Simulation summary

crystal	space group	theory	result
Mg3ZnO4	Cmmm	r²SCAN	cell volume 149.9 Å³; number of formula units Z 2
tetragonal KTlSe2	I4/mcm	r²SCAN	cell volume 473.4 Å³; number of formula units Z 4
tetragonal LaHf2Al4	I4/mmm	optB88-vdW	cell volume 298.2 Å³; number of atoms in the cell 14; volume per atom 21.30 Å³
PrMo2Si2C	P4/mmm	PET-OMat-S (machine-learned potential)	cell volume (6 atoms) 97.59 Å³